Al3B3Sb4As2 [P3m1] was studied in r2SCAN+SOC, where its unit-cell volume (12 atoms) equals 261.9 Å³.

Within r2SCAN+rVV10, Tl₂TcCl₆ [Fm-3m] is found to have a volume of the conventional unit cell of 920.2 Å³, a number of formula units Z of 4 and a volume per atom of 25.56 Å³.